DFT results

Crystal  Symmetry  System  Theory  Remark  Result
γ-Cu3SbS3  -  electron carriers  HSE06 + SOC  -  Seebeck coefficient at 900 K (doping 1e+18 per cm³) -719 μV/K; Seebeck coefficient at 900 K (doping 1e+19 per cm³) -521 μV/K; Seebeck coefficient at 900 K (doping 1e+20 per cm³) -323 μV/K; Seebeck coefficient at 900 K (doping 1e+21 per cm³) -134 μV/K
Ba5ZrN4F2  Amm2  electrons  HSE06 + SOC  -  Seebeck coefficient at 900 K (doping 1e+18 per cm³) -576 μV/K; Seebeck coefficient at 900 K (doping 1e+19 per cm³) -378 μV/K; Seebeck coefficient at 900 K (doping 1e+20 per cm³) -192 μV/K; Seebeck coefficient at 900 K (doping 1e+21 per cm³) -59 μV/K
orthorhombic Sr2SiO4  -  electron carriers  HSE06 + SOC  -  Seebeck coefficient at 900 K (doping 1e+18 per cm³) -530 μV/K; Seebeck coefficient at 900 K (doping 1e+19 per cm³) -333 μV/K; Seebeck coefficient at 900 K (doping 1e+20 per cm³) -152 μV/K
LiInO2  I41/amd  electrons  HSE06 + SOC  -  Seebeck coefficient at 900 K (doping 1e+18 per cm³) -485 μV/K; Seebeck coefficient at 900 K (doping 1e+19 per cm³) -290 μV/K; Seebeck coefficient at 900 K (doping 1e+20 per cm³) -119 μV/K
CaAs3  #2  electron carriers  r²SCAN + SOC  The undoped crystal's own electrons and holes change the coefficient by 10 μV/K or more up to 10¹⁹ per cm³ at 300 K, up to 10²⁰ at 600 K and up to 10²⁰ at 900 K, and the second set's often at heavier doping and lower temperature too. Those values, of which some even have their sign reversed, hang on the overlap, and on giving electrons and holes the same relaxation time. r2SCAN can close a real gap  Seebeck coefficient at 900 K (doping 1e+18 per cm³) -21 μV/K; Seebeck coefficient at 900 K (doping 1e+19 per cm³) -31 μV/K; Seebeck coefficient at 900 K (doping 1e+20 per cm³) -104 μV/K
Mg2Si2As3P  #5  free holes  r²SCAN + SOC  -  Seebeck coefficient at 900 K (doping 1e+18 per cm³) 708 μV/K; Seebeck coefficient at 900 K (doping 1e+19 per cm³) 511 μV/K; Seebeck coefficient at 900 K (doping 1e+20 per cm³) 323 μV/K; Seebeck coefficient at 900 K (doping 1e+21 per cm³) 159 μV/K
ScAlTeO6  #163  electron carriers  HSE06 + SOC  -  Seebeck coefficient at 900 K (doping 1e+18 per cm³) -754 μV/K; Seebeck coefficient at 900 K (doping 1e+19 per cm³) -556 μV/K; Seebeck coefficient at 900 K (doping 1e+20 per cm³) -359 μV/K; Seebeck coefficient at 900 K (doping 1e+21 per cm³) -172 μV/K
half-Heusler NbRhSn  -  electron carriers  HSE06 + SOC  -  Seebeck coefficient at 900 K (doping 1e+18 per cm³) -600 μV/K; Seebeck coefficient at 900 K (doping 1e+19 per cm³) -407 μV/K; Seebeck coefficient at 900 K (doping 1e+20 per cm³) -222 μV/K; Seebeck coefficient at 900 K (doping 1e+21 per cm³) -110 μV/K
Al2O3  #12  electron carriers  HSE06 + SOC  -  Seebeck coefficient at 900 K (doping 1e+18 per cm³) -515 μV/K; Seebeck coefficient at 900 K (doping 1e+19 per cm³) -318 μV/K; Seebeck coefficient at 900 K (doping 1e+20 per cm³) -138 μV/K
PtCr2O8  C2/m  holes  HSE06 + SOC  -  Seebeck coefficient at 900 K (doping 1e+18 per cm³) 783 μV/K; Seebeck coefficient at 900 K (doping 1e+19 per cm³) 584 μV/K; Seebeck coefficient at 900 K (doping 1e+20 per cm³) 386 μV/K; Seebeck coefficient at 900 K (doping 1e+21 per cm³) 185 μV/K
Zn2TiO4  #95  electron carriers  r²SCAN + SOC  -  Seebeck coefficient at 900 K (doping 1e+18 per cm³) -723 μV/K; Seebeck coefficient at 900 K (doping 1e+19 per cm³) -524 μV/K; Seebeck coefficient at 900 K (doping 1e+20 per cm³) -328 μV/K; Seebeck coefficient at 900 K (doping 1e+21 per cm³) -144 μV/K
LiHoS2  #166  free holes  r²SCAN + SOC  -  Seebeck coefficient at 900 K (doping 1e+18 per cm³) 716 μV/K; Seebeck coefficient at 900 K (doping 1e+19 per cm³) 518 μV/K; Seebeck coefficient at 900 K (doping 1e+20 per cm³) 322 μV/K; Seebeck coefficient at 900 K (doping 1e+21 per cm³) 154 μV/K
Cu2HfS3  #11  free holes  r²SCAN + SOC  The undoped crystal's own electrons and holes change the coefficient by 10 μV/K or more up to 10¹⁸ per cm³ at 600 K and up to 10¹⁹ at 900 K, and the second set's often at heavier doping and lower temperature too. Those values hang on the gap, and on giving electrons and holes the same relaxation time. r2SCAN usually makes a gap too narrow  Seebeck coefficient at 900 K (doping 1e+18 per cm³) 74 μV/K; Seebeck coefficient at 900 K (doping 1e+19 per cm³) 382 μV/K; Seebeck coefficient at 900 K (doping 1e+20 per cm³) 292 μV/K; Seebeck coefficient at 900 K (doping 1e+21 per cm³) 142 μV/K
Y2Se3  #12  electron carriers  HSE06 + SOC  -  Seebeck coefficient at 900 K (doping 1e+18 per cm³) -633 μV/K; Seebeck coefficient at 900 K (doping 1e+19 per cm³) -435 μV/K; Seebeck coefficient at 900 K (doping 1e+20 per cm³) -242 μV/K; Seebeck coefficient at 900 K (doping 1e+21 per cm³) -82 μV/K
AgCuZrTe3  #12  electron carriers  HSE06 + SOC  -  Seebeck coefficient at 900 K (doping 1e+18 per cm³) 14 μV/K; Seebeck coefficient at 900 K (doping 1e+19 per cm³) -297 μV/K; Seebeck coefficient at 900 K (doping 1e+20 per cm³) -263 μV/K; Seebeck coefficient at 900 K (doping 1e+21 per cm³) -87 μV/K
orthorhombic CaZrO3  Pnma  electrons  r²SCAN + SOC  -  Seebeck coefficient at 900 K (doping 1e+18 per cm³) -740 μV/K; Seebeck coefficient at 900 K (doping 1e+19 per cm³) -543 μV/K; Seebeck coefficient at 900 K (doping 1e+20 per cm³) -350 μV/K; Seebeck coefficient at 900 K (doping 1e+21 per cm³) -181 μV/K
thoreaulite (SnTa2O6)  -  free holes  r²SCAN + SOC  -  Seebeck coefficient at 900 K (doping 1e+18 per cm³) 693 μV/K; Seebeck coefficient at 900 K (doping 1e+19 per cm³) 495 μV/K; Seebeck coefficient at 900 K (doping 1e+20 per cm³) 298 μV/K; Seebeck coefficient at 900 K (doping 1e+21 per cm³) 113 μV/K
CuCl-IV  -  electron carriers  HSE06 + SOC  -  Seebeck coefficient at 900 K (doping 1e+18 per cm³) -482 μV/K; Seebeck coefficient at 900 K (doping 1e+19 per cm³) -288 μV/K; Seebeck coefficient at 900 K (doping 1e+20 per cm³) -118 μV/K
SrGaSn  #194  free holes  r²SCAN + SOC  The undoped crystal's own electrons and holes change the coefficient by 10 μV/K or more up to 10²¹ per cm³ at 300 K, up to 10²¹ at 600 K and up to 10²¹ at 900 K, and the second set's often at heavier doping and lower temperature too. Those values, of which some even have their sign reversed, hang on the overlap, and on giving electrons and holes the same relaxation time. r2SCAN can close a real gap. HSE06 gives these bands no gap  Seebeck coefficient at 900 K (doping 1e+18 per cm³) -35 μV/K; Seebeck coefficient at 900 K (doping 1e+19 per cm³) -35 μV/K; Seebeck coefficient at 900 K (doping 1e+20 per cm³) -33 μV/K; Seebeck coefficient at 900 K (doping 1e+21 per cm³) -9 μV/K
CsAu2F7  C2/c  electrons  HSE06 + SOC  -  Seebeck coefficient at 900 K (doping 1e+18 per cm³) -788 μV/K; Seebeck coefficient at 900 K (doping 1e+19 per cm³) -589 μV/K; Seebeck coefficient at 900 K (doping 1e+20 per cm³) -390 μV/K; Seebeck coefficient at 900 K (doping 1e+21 per cm³) -187 μV/K
Sn2OF5  C2/m  electrons  r²SCAN + SOC  -  Seebeck coefficient at 900 K (doping 1e+18 per cm³) -550 μV/K; Seebeck coefficient at 900 K (doping 1e+19 per cm³) -353 μV/K; Seebeck coefficient at 900 K (doping 1e+20 per cm³) -169 μV/K
half-Heusler ErPdSb  -  electron carriers  HSE  -  Seebeck coefficient at 900 K (doping 1e+18 per cm³) 63 μV/K; Seebeck coefficient at 900 K (doping 1e+19 per cm³) -104 μV/K; Seebeck coefficient at 900 K (doping 1e+20 per cm³) -291 μV/K; Seebeck coefficient at 900 K (doping 1e+21 per cm³) -122 μV/K
Ca2Pt3O8  #166  electron carriers  HSE06 + SOC  -  Seebeck coefficient at 900 K (doping 1e+18 per cm³) -782 μV/K; Seebeck coefficient at 900 K (doping 1e+19 per cm³) -583 μV/K; Seebeck coefficient at 900 K (doping 1e+20 per cm³) -384 μV/K; Seebeck coefficient at 900 K (doping 1e+21 per cm³) -184 μV/K
stannite-type Cu2HgSiTe4  -  free holes  r²SCAN + SOC  The undoped crystal's own electrons and holes change the coefficient by 10 μV/K or more up to 10¹⁸ per cm³ at 300 K, up to 10¹⁹ at 600 K and up to 10²⁰ at 900 K, and the second set's often at heavier doping and lower temperature too. Those values, of which some even have their sign reversed, hang on the gap, and on giving electrons and holes the same relaxation time. r2SCAN usually makes a gap too narrow. HSE06 gives these bands a gap of 0.65 eV  Seebeck coefficient at 900 K (doping 1e+18 per cm³) -84 μV/K; Seebeck coefficient at 900 K (doping 1e+19 per cm³) -20 μV/K; Seebeck coefficient at 900 K (doping 1e+20 per cm³) 192 μV/K; Seebeck coefficient at 900 K (doping 1e+21 per cm³) 101 μV/K